Calculated properties

Calculations on Zr2Mo3Ni in R-3m with BEEF-vdW yield a unit cell volume (hexagonal axes, 18 atoms) of 313.4 Å³ and a volume per atom of 17.41 Å³.

With r2SCAN meta-GGA, we obtain for YCu2ScO2Se2 in P4mm, No. 99 a unit cell volume of 124.6 Å³ and a number of formula units Z of 1.